DFT results

crystal & symmetry & case & theory & result \\
\hline
AgCaLaTe$_{3}$ & P2$_{1}$/m & nitrogen substitutional on tellurium, 2e (0.58, 0.25, 0.34) & DD-RSH-CAM & (+/-) thermodynamic transition level above the valence band edge 0.33 eV; (+/-) thermodynamic transition level below the conduction band edge 1.05 eV \\
C$_{10}$H$_{10}$Na$_{2}$O$_{8}$S$_{2}$ & P2$_{1}$/c & - & r2SCAN+rVV10 shifted to the HSE06 gap & refractive index along the c axis at 589 nm 1.71; refractive index along the b axis at 589 nm 1.84; RI (589 nm, ⊥ bc plane) 1.87 \\